Calculated properties

We ran PBE+D3(BJ) on H2CdO2 [P-3m1] and found that its unit cell volume (Z = 1) is 49.68 Å³ and its volume per atom is 9.937 Å³.
We ran r2SCAN on monoclinic Mo11Cr5 [Pm] and found that its unit cell volume is 236.6 Å³ and its number of formula units Z is 1.
We ran SevenNet-l3i5+D3(BJ) (machine-learned potential) on trigonal ScLuAl2O6 [P-3m1] and found that its unit cell volume (10 atoms) is 108.0 Å³.
We ran r2SCAN on hexagonal HfCo2 [P6_3/mmc] and found that its unit cell volume is 163.6 Å³, its number of atoms in the cell is 12 and its volume per atom is 13.63 Å³.